At the HSE06 level, Zn₂OS (I4̄2d, No. 122) (-3.6% (100) biaxial strain, out-of-plane dimension fixed) shows a calculated smallest direct gap of 2.815 eV.